DFT results

Within r²SCAN+rVV10, B1 strontium monosulfide is found to have a net magnetization of 0.00 μB per atom. Within OFR2, CrPdAu6 intermetallic (#12) is found to have a net magnetization of 0.53 μB per atom. Within HSE06+D3, TlAlSb2 (thallium aluminum antimonide) (#122) is found to have a net magnetization of 0.00 μB per atom. Within r²SCAN+rVV10, LiAuNpTe3 (lithium gold neptunium telluride) (#63) is found to have a net magnetization of 0.00 μB per atom. Cu2MnGa intermetallic (#225) (↑↑↓↓ spin order) was studied in DFT (PBEsol), where its net magnetization equals 0.00 μB per atom. L12 Cu3Au (Pm-3m) was studied in r2SCAN meta-GGA, where its net magnetization equals 0.00 μB per atom. hexagonal delafossite silver iron oxide was studied in r²SCAN+U, where its net magnetization equals 0.00 μB per atom. Within r²SCAN+U, Pd4V2O9 (palladium vanadium oxide) (#165) is found to have a net magnetization of 0.00 μB per atom. Co2NiGa intermetallic (#123) (parallel spin alignment) was studied in DFT (PBEsol), where its net magnetization equals 0.73 μB per atom. FeCoSn4 intermetallic (#97) was studied in DFT (PBEsol), where its net magnetization equals 0.18 μB per atom. Within r2SCAN meta-GGA, ScCoRuSi (scandium cobalt ruthenium silicide) (#216) is found to have a net magnetization of 0.00 μB per atom. Within r2SCAN meta-GGA, CrRhIr2 (Amm2) is found to have a net magnetization of 0.14 μB per atom. Co4AgCu intermetallic (#38) was studied in HSE06 hybrid DFT, where its net magnetization equals 1.33 μB per atom. Ce2Mo3O12 (P-421m) was studied in r2SCAN meta-GGA (remark: the magnetic order is undecided), where its net magnetization equals 0.12 μB per atom. Within r2SCAN meta-GGA, Na5UO6 (C2/m) is found to have a net magnetization of 0.08 μB per atom. MnRu5Si4 (manganese ruthenium silicide) (#123) was studied in r2SCAN meta-GGA, where its net magnetization equals 0.00 μB per atom.